First-principles data

SrMgPdCu [R3m] by r²SCAN → nearest neighbours (Mg–Pd) 2.63 Å, nearest neighbours (Mg–Cu) 2.64 Å, nearest neighbours (Sr–Cu) 3.05 Å
a-ZrSiO4, Ag at an interstitial site (Ag(i)), mean over sites by HSE (remark: this method failed its lab check; a learned potential made the glass) → effective correlation energy U (charge +1) 4.26 eV, effective correlation energy U (charge 0) -0.20 eV